Computed values

At the r2SCAN level, LiAlTe2 [I-42d, No. 122] shows a volume of the unit cell of 482.7 Å³ and a number of formula units Z of 4.

According to r2SCAN+rVV10, Ba2ZrMnO6 [P4/mmm, No. 123] (remark: not the ground state) has a volume of the unit cell of 131.8 Å³ and a number of formula units Z of 1.

At the PBEsol level, KInSe2 [I-42d] shows a volume of the unit cell (Z = 4) of 507.9 Å³.

According to LDA, InO [Immm, No. 71] has a volume of the unit cell (Z = 4) of 139.3 Å³.

At the PBEsol level, Cd3SeTe2 [Imm2, No. 44] shows a volume of the unit cell of 381.6 Å³ and a number of formula units Z of 2.

At the PET-OMat-S (machine-learned potential) level, VMo [Fd-3m, No. 227] shows a volume of the unit cell (16 atoms) of 233.3 Å³.

According to r2SCAN, CsRbCdZnF6 [F-43m, No. 216] has a volume of the unit cell (40 atoms) of 634.9 Å³.

According to HSE06, Zr2BAs [Cmcm, No. 63] has a volume of the unit cell of 266.5 Å³ and a number of atoms in the cell of 16.

According to PBE, VPdIn [P63/mmc, No. 194] has a volume of the unit cell of 103.2 Å³ and a number of formula units Z of 2.

According to r2SCAN, CaAl2Se2S2 [P-4] has a volume of the unit cell (Z = 2) of 350.4 Å³.

According to HSE06, HfPtAu7 [Imm2, No. 44] has a volume of the unit cell (18 atoms) of 316.7 Å³.

At the r2SCAN level, Hf4RhAg [P4/mmm] shows a volume of the unit cell of 117.4 Å³ and a number of atoms in the cell of 6.